First-principles data

Q: What does r2SCAN+U+rVV10 give for monoclinic V₂I₃Br₃ in Pm?
A: The volume of the conventional unit cell is 259.8 Å³ and the number of formula units Z is 1.

Q: What does DFT-PBE give for tetragonal RbNaHI in P4mm?
A: The conventional cell volume is 140.6 Å³ and the number of atoms in the cell is 4.